Computed values

HSE06 + SOC gives Ag$_{2}$GaAlTe$_{4}$ in I-4 a undoped conductivity over relaxation time (900 K) of 0.00038 ×10¹⁸ per Ω m s.
r2SCAN + SOC gives CuGaSeS in Cc (remark: The undoped crystal's own electrons and holes change the coefficient by 10 μV/K or more up to 10¹⁸ per cm³ at 900 K, and the second set's often at heavier doping and lower temperature too. Those values hang on the gap, and on giving electrons and holes the same relaxation time. r2SCAN usually makes a gap too narrow. HSE06 gives these bands a gap of 1.72 eV) a undoped conductivity over relaxation time (best conducting, 600 K) of 0.00068 ×10¹⁸ per Ω m s, a undoped conductivity over relaxation time (best conducting, 900 K) of 0.025 ×10¹⁸ per Ω m s, a undoped conductivity over relaxation time (second, 600 K) of 0.00058 ×10¹⁸ per Ω m s, a undoped conductivity over relaxation time (second, 900 K) of 0.022 ×10¹⁸ per Ω m s, a undoped conductivity over relaxation time (third, 600 K) of 0.00057 ×10¹⁸ per Ω m s and a undoped conductivity over relaxation time (third, 900 K) of 0.022 ×10¹⁸ per Ω m s.
HSE06 + SOC gives Al$_{2}$Te$_{5}$ in I4/m a undoped conductivity over relaxation time (a, 900 K) of 0.00097 ×10¹⁸ per Ω m s and a undoped conductivity over relaxation time (c, 900 K) of 0.00037 ×10¹⁸ per Ω m s.
HSE06 + SOC predicts that InSiTe$_{3}$ in C2/m has a undoped conductivity over relaxation time (best conducting, 600 K) of 0.0013 ×10¹⁸ per Ω m s, a undoped conductivity over relaxation time (best conducting, 900 K) of 0.045 ×10¹⁸ per Ω m s, a undoped conductivity over relaxation time (second, 600 K) of 0.00093 ×10¹⁸ per Ω m s, a undoped conductivity over relaxation time (second, 900 K) of 0.033 ×10¹⁸ per Ω m s, a undoped conductivity over relaxation time (third, 600 K) of 0.00053 ×10¹⁸ per Ω m s and a undoped conductivity over relaxation time (third, 900 K) of 0.023 ×10¹⁸ per Ω m s.
HSE06 + SOC gives In$_{2}$TeSe$_{2}$ in C2/m a undoped conductivity over relaxation time (600 K) of 0.0010 ×10¹⁸ per Ω m s and a undoped conductivity over relaxation time (900 K) of 0.035 ×10¹⁸ per Ω m s.
r2SCAN + SOC predicts that AgCuCdSiSe$_{4}$ in I-4 (remark: The undoped crystal's own electrons and holes change the coefficient by 10 μV/K or more up to 10¹⁸ per cm³ at 600 K and up to 10¹⁹ at 900 K, and the second set's often at heavier doping and lower temperature too. Those values, of which some even have their sign reversed, hang on the gap, and on giving electrons and holes the same relaxation time. r2SCAN usually makes a gap too narrow. HSE06 gives these bands a gap of 1.32 eV) has a undoped conductivity over relaxation time (600 K) of 0.011 ×10¹⁸ per Ω m s and a undoped conductivity over relaxation time (900 K) of 0.17 ×10¹⁸ per Ω m s.
HSE06 + SOC predicts that Zr$_{2}$Ni$_{2}$AlSb in I-42d has a undoped conductivity over relaxation time (600 K) of 0.015 ×10¹⁸ per Ω m s and a undoped conductivity over relaxation time (900 K) of 0.29 ×10¹⁸ per Ω m s.
HSE06 + SOC gives Cu2ZnGeSe2S2 in Pmn21 a undoped conductivity over relaxation time (a, 900 K) of 0.00071 ×10¹⁸ per Ω m s, a undoped conductivity over relaxation time (b, 900 K) of 0.00040 ×10¹⁸ per Ω m s and a undoped conductivity over relaxation time (c, 900 K) of 0.00048 ×10¹⁸ per Ω m s.
r2SCAN + SOC gives Cs$_{2}$Pd$_{3}$S$_{4}$ in Fmmm (remark: The undoped crystal's own electrons and holes change the coefficient by 10 μV/K or more up to 10¹⁸ per cm³ at 900 K, and the second set's often at heavier doping and lower temperature too. Those values hang on the gap, and on giving electrons and holes the same relaxation time. r2SCAN usually makes a gap too narrow. HSE06 gives these bands a gap of 2.35 eV) a undoped conductivity over relaxation time (a, 900 K) of 0.0021 ×10¹⁸ per Ω m s, a undoped conductivity over relaxation time (b, 900 K) of 0.0015 ×10¹⁸ per Ω m s and a undoped conductivity over relaxation time (c, 900 K) of 0.00076 ×10¹⁸ per Ω m s.
r2SCAN + SOC gives Hf$_{2}$Pt$_{2}$GaSb in I-42d (remark: The undoped crystal's own electrons and holes change the coefficient by 10 μV/K or more up to 10¹⁸ per cm³ at 900 K, and the second set's often at heavier doping and lower temperature too. Those values hang on the gap, and on giving electrons and holes the same relaxation time. HSE06 gives these bands a gap of 1.20 eV) a undoped conductivity over relaxation time (600 K) of 0.00048 ×10¹⁸ per Ω m s and a undoped conductivity over relaxation time (900 K) of 0.023 ×10¹⁸ per Ω m s.
HSE06 + SOC predicts that MgHg2CdTe4 in I-42m has a undoped conductivity over relaxation time (a, 600 K) of 0.00085 ×10¹⁸ per Ω m s, a undoped conductivity over relaxation time (a, 900 K) of 0.024 ×10¹⁸ per Ω m s, a undoped conductivity over relaxation time (c, 600 K) of 0.00078 ×10¹⁸ per Ω m s and a undoped conductivity over relaxation time (c, 900 K) of 0.022 ×10¹⁸ per Ω m s.
r2SCAN + SOC gives W$_{3}$MoSe$_{6}$S$_{2}$ in P3m1 (remark: The undoped crystal's own electrons and holes change the coefficient by 10 μV/K or more up to 10¹⁸ per cm³ at 600 K and up to 10¹⁹ at 900 K, and the second set's often at heavier doping and lower temperature too. Those values, of which some even have their sign reversed, hang on the gap, and on giving electrons and holes the same relaxation time. r2SCAN usually makes a gap too narrow. HSE06 gives these bands a gap of 0.78 eV) a undoped conductivity over relaxation time (300 K) of 4.5e-05 ×10¹⁸ per Ω m s, a undoped conductivity over relaxation time (600 K) of 0.026 ×10¹⁸ per Ω m s and a undoped conductivity over relaxation time (900 K) of 0.25 ×10¹⁸ per Ω m s.